At the HSE06+SOC level, electron carriers in Ba<sub>4</sub>Bi<sub>3</sub>SbO<sub>12</sub> (C2/m) shows an absolute Seebeck coefficient S(T = 300 K) at doping level N = 1e+18 cm⁻³ of -403 μV K⁻¹, an absolute Seebeck coefficient S(T = 300 K) at doping level N = 1e+19 cm⁻³ of -219 μV K⁻¹, an absolute Seebeck coefficient S(T = 300 K) at doping level N = 1e+20 cm⁻³ of -109 μV K⁻¹ and an absolute Seebeck coefficient S(T = 300 K) at doping level N = 1e+21 cm⁻³ of -34 μV K⁻¹. At the HSE06 on a learned potential's paths level, O migration by the interstitial mechanism in orthorhombic LaTiO3 (Pnma) (charge: -2, path: the easiest) shows a barrier height for migration of 0.23 eV. According to HSE06, Si<sub>Ga</sub> in CuGaTeSe (Cc) (remark: further charges may be stable) has a (1+/1−) charge transition level above the VBM of 1.25 eV and a (1+/1−) charge transition level below the CBM of 0.11 eV. At the r²SCAN level, pyrochlore In<sub>2</sub>Ge<sub>2</sub>O<sub>7</sub> shows a Pugh ratio (K/G) of 2.34, a longitudinal wave velocity of 7.16 km s⁻¹, a transverse sound velocity of 3.74 km s⁻¹, an average speed of sound of 4.18 km s⁻¹, a Debye characteristic temperature of 568 K and a minimum lattice thermal conductivity κ<sub>min</sub> of 1.7 W m-1 K-1. According to r²SCAN, SrLaPd<sub>4</sub>In<sub>2</sub> (P-6m2) has an imaginary dielectric function ε<sub>2</sub> (interband only) at 0.5 eV of 90, an imaginary dielectric function ε<sub>2</sub> (interband only) at 0.75 eV of 32, an imaginary dielectric function ε<sub>2</sub> (interband only) at 1 eV of 13, an imaginary dielectric function ε<sub>2</sub> (interband only) at 1.25 eV of 9.9, an imaginary dielectric function ε<sub>2</sub> (interband only) at 1.5 eV of 8.7 and an imaginary dielectric function ε<sub>2</sub> (interband only) at 2 eV of 8.8. At the r²SCAN level, Sc<sub>3</sub>Hf<sub>3</sub>FeBi<sub>2</sub> (P-62m) shows a calculated E<sub>gap</sub> with SO coupling of 0.00 eV. According to r2SCAN+rVV10 with HSE06 band edges, Be<sub>Zn</sub> in ZnBeTe<sub>2</sub> (Pmn2<sub>1</sub>) (under the most favorable growth conditions for the defect) has a defect formation energy at the valence band maximum (q = 0) of 0.03 eV. According to r²SCAN, amorphous SiCaBO<sub>x</sub> (Si:Ca:B = 84:9:7) (remark: a learned potential made the glass) has a zero-frequency dielectric constant of 4.542. At the MACE-MPA-0 (machine-learned potential) level, IrCo<sub>6</sub>Pt (P-6m2) (remark: without LO-TO splitting) shows a highest optical phonon frequency at Γ of 238 cm^-1. According to r²SCAN, ZnInGa<sub>3</sub> (I4mm) has a mean Bader atomic volume of zinc of 16.8 Å³, a mean Bader atomic volume of indium of 24.1 Å³ and a mean Bader atomic volume of gallium of 18.8 Å³. According to HSE06, the Al<sub>Hf</sub>-Sc<sub>Hf</sub> associate in monoclinic HfO<sub>2</sub> (remark: the host may rearrange around Al_Hf–Sc_Hf(0); the host may rearrange around Al_Hf(+1); the host may rearrange around Sc_Hf(+1)) has a pairing energy (> 0 is attractive) for Fermi level at the host's own trapped hole's level of 1.10 eV. According to r2SCAN+U, Pb8MnSi6O21 (R-3c) (at 300 K) has a median heat-carrier MFP of 7.7 nm, a median group speed of heat-conducting phonon modes of 1.6 km s⁻¹ and a median lifetime of heat-carrying phonons of 3.9 ps. According to r2SCAN+U+rVV10, FeSbO<sub>2</sub>Br (P2<sub>1</sub>) has a calculated band-gap energy of 2.51 eV. According to r²SCAN, Hf<sub>4</sub>Ru<sub>2</sub>In<sub>5</sub> (P2/m) has a ratio of absorption cross-section to particle volume for a small sphere suspended in water at wavelengths of 400 to 700 nm of 13 μm²/μm³ and a ratio of absorption cross-section to particle volume for a small sphere suspended in water at wavelengths of 700 to 1350 nm of 4.4 μm²/μm³. At the r2SCAN shifted to the HSE06 gap level, KLiBe2As2 (P-3m1) shows a calculated absorption onset relative to the band gap of 0.42 eV, a photon energy at which the direct absorption coefficient reaches 10 μm⁻¹ of 2.45 eV, a direct absorption coefficient at 589 nm of 0.00 per μm and a limiting efficiency of a 0.5-micrometre-thick solar cell based on the direct absorption spectrum of 12.4 %. According to mBEEF, the Au<sub>3</sub>In<sub>4</sub>Sb<sub>2</sub>(010) surface (Immm) (slab thickness = 7.0 Å) (remark: doubtful: the cell's symmetry or starting geometry may have kept it from a lower structure) has an electron work function of 4.45 eV.